{"compound": "F-43m ZnS(110) on P42/mnm MgH2(110), fit 2", "method": "r²SCAN+rVV10 with HSE06 band edges", "valence band offset of the film with respect to the substrate [eV]": 1.31, "conduction band offset of the film with respect to the substrate [eV]": -0.161}
{"compound": "AgBiS2", "space_group": "I41/amd", "method": "r²SCAN shifted to the HSE06 gap", "computed offset of the absorption onset above the band gap [eV]": 0.04, "optical absorption edge at 10 μm⁻¹ (direct transitions only) [eV]": 0.99, "direct-transition absorption coefficient α(589 nm) [per μm]": 32, "ideal solar conversion efficiency of a 0.5 micron thick PV cell without phonon-assisted absorption [%]": 26.3}